Simulation summary

RPBE predicts that the (2 1 0) face of TiCuSi [Pnma, No. 62] has a RPBE molecular adsorption energy of NH₃ of -0.92 eV.